Simulation summary

Crystal & Symmetry & Theory & Remark & Magnetic moment per formula unit [μB] \\
\hline
orthorhombic CrTi$_{3}$C$_{4}$ & Cmmm & r2SCAN & - & 1.78 \\
MgGeI2Br2 & R-3m & HSE06+D3 & - & 0.00 \\
KSrTiRuO6 & F-43m & r2SCAN+rVV10 & - & 0.00 \\
monoclinic VMoWSe$_{6}$ & Cm & r2SCAN & another spin order may be lower & 0.95 \\
orthorhombic Pt$_{2}$Co$_{3}$Mo$_{3}$ & Pmm2 & MN15-L & another spin order may be lower & 5.68 \\
Be2IrZnO6 & R-3 & r2SCAN & another spin order may be lower & 2.99 \\
triclinic Fe$_{2}$Rb$_{3}$I$_{8}$ & P1 & r2SCAN+U+rVV10 & - & 0.00 \\
tetragonal Ni$_{4}$Ta$_{3}$ & I4/mmm & r2SCAN & - & 0.00 \\